{"compound": "SrZnSi", "space_group": "P6₃/mmc", "method": "HSE06 with spin–orbit coupling", "intrinsic S at T = 300 K (DOS scattering model) [μV/K]": 72, "intrinsic S at T = 600 K (DOS scattering model) [μV/K]": 82, "intrinsic S at T = 900 K (DOS scattering model) [μV/K]": 73}
{"compound": "Sn₅O₆", "space_group": "P2₁/c", "method": "r2SCAN with spin–orbit coupling", "intrinsic S at T = 900 K (DOS scattering model) [μV/K]": -653}